{"formula": "Sr3B2Se6", "sg": "C2/c", "xc": "r2SCAN+rVV10", "field gradient Vzz (B) [×10²¹ V/m²]": 2.44, "field gradient's asymmetry (B)": 0.05, "quadrupole coupling size (B) [MHz]": 2.40, "highest NQR line (B) [MHz]": 1.20}
{"formula": "AsBa2BiCa2O", "sg": "I4mm, tetragonal", "xc": "r2SCAN+rVV10", "field gradient Vzz (Ca) [×10²¹ V/m²]": -4.14, "field gradient's asymmetry (Ca)": 0.04, "quadrupole coupling size (Ca) [MHz]": 4.09, "highest NQR line (Ca) [MHz]": 0.876, "field gradient Vzz (Bi) [×10²¹ V/m²]": 7.46, "field gradient's asymmetry (Bi)": 0.00}
{"formula": "Bi2CaMg", "sg": "I4/mmm, tetragonal", "xc": "r2SCAN+rVV10", "field gradient Vzz (Ca) [×10²¹ V/m²]": 0.25, "field gradient's asymmetry (Ca)": 0.00, "quadrupole coupling size (Ca) [MHz]": 0.245, "highest NQR line (Ca) [MHz]": 0.052, "field gradient Vzz (Mg) [×10²¹ V/m²]": 0.11, "field gradient's asymmetry (Mg)": 0.00}
{"formula": "Y2In2AlSn3", "sg": "Pmmm", "xc": "r²SCAN", "field gradient Vzz (Y) [×10²¹ V/m²]": -0.61, "field gradient's asymmetry (Y)": 0.48, "field gradient Vzz (In) [×10²¹ V/m²]": 9.36, "field gradient's asymmetry (In)": 0.45, "quadrupole coupling size (In) [MHz]": 175, "highest NQR line (In) [MHz]": 28.6}